First-principles data

[DFT-HSE06] Ca₄AsPF₂ in Pmm2, #25 (remark: doubtful: it includes the strain energy of another functional's geometry): energy of mixing from Ca2PF and Ca2AsF in the Pmmn structure = 1.936 meV/atom